r²SCAN+rVV10 shifted to the HSE06 gap predicts that Rb3TeF (space group Pm-3m) has a static index of refraction (electronic only) of 1.91, a high-frequency dielectric constant ε∞ of 3.65, a RI at 589 nm of 2.01, an Abbe number (νd) of 12, a lowest photon energy with direct absorption coefficient α_dir ≥ 1 μm⁻¹ of 3.18 eV and a calculated absorption threshold measured from the band-gap energy of 0.02 eV.